monoclinic CaAs2 in P2_1/m / PET-OMAD-S (machine-learned potential) / compression modulus 52 GPa
(100) cubic Mn5GaSe8 surface in F-43m, Mn2Se2 termination above 2 Se / r²SCAN / electron work function 5.60 eV